First-principles data

compound	symmetry	method	energy above hull [meV/atom]	cohesive energy [eV/atom]	density [g/cm³]
C13H6F5NO2	P-1, #2	r2SCAN+rVV10	308	5.30	1.89